First-principles data

Sc₂Cu₂Ga [P4/mbm, tetragonal], ε_[110] = +1.2%, uniaxial by r2SCAN -> lattice constant a 6.934 Å, lattice constant c 3.518 Å, density 5.630 g/cm³, mean distance to the nearest neighbour 2.587 Å, shortest distance from Ga to its first shell of neighbours 2.728 Å, longest distance from Ga to its first shell of neighbours 2.751 Å
Y₄IrIn [F-43m, cubic] by r2SCAN -> states at the Fermi level 0.55 per eV per atom
4H-zinc selenide [P6₃mc, hexagonal], T = 300 K by r2SCAN -> frequency below which heat is carried (50%) 46 cm-1, frequency below which heat is carried (90%) 101 cm-1
GdNb2Al4 [I4/mmm] by r2SCAN -> volume 18.6 Å³/atom